| formula | system | functional | hopping barrier [eV] |
|---|---|---|---|
| O'-form P2O5 | electron trapped by its own lattice distortion | r²SCAN+rVV10 | 1.26 |